Computed values

According to DFT (PBEsol), K4H3Cl (space group Pm-3m, cubic) has a mean high-frequency relative permittivity of 2.698, a mean Gruneisen parameter ⟨γ⟩ (300 K) of 1.345, an isobaric heat capacity Cp at T = 300 K of 176.24 J/(mol K), an entropy (298.15 K) of 247.68 J/(mol K), a static refractive index n(0) averaged over directions of 1.643 and an optical birefringence (extraordinary minus ordinary) of 0.000.